According to PBEsol, ScZr$_{2}$Te$_{4}$ [C2/m] has a square-wire resistivity ρ (w = 8 nm, T = 300 K) of 123.7 micro-ohm cm.